Computed values

| Formula | Symmetry | Theory | Absorption cross section per unit volume of a small sphere in water from 400 to 700 nm [μm²/μm³] | Absorption cross section per unit volume of a small sphere in water from 700 to 1350 nm [μm²/μm³] |
|---|---|---|---|---|
| tetragonal Ir5W4Mg | P4/mmm, #123 | r²SCAN | 9.5 | 4.6 |
| orthorhombic Ni3Mg2Ge2 | Pmma, #51 | r²SCAN | 20 | 4.8 |
| tetragonal Ga5Nb2 | P4/mbm, #127 | r²SCAN | 12 | 3.9 |
| hexagonal GaTa4GeC2 | P-6m2, #187 | r²SCAN | 14 | 5.0 |
| orthorhombic RuHfB4 | Cmmm, #65 | r²SCAN | 12 | 5.2 |
| hexagonal Pd6LaGe4 | P-6m2, #187 | r²SCAN | 17 | 6.1 |
| tetragonal Cu3PdSr2Sb4 | P-4m2, #115 | r²SCAN | 18 | 9.7 |
| orthorhombic AlMnCa2O5 | Ima2, #46 | r²SCAN+U | 7.1 | 3.9 |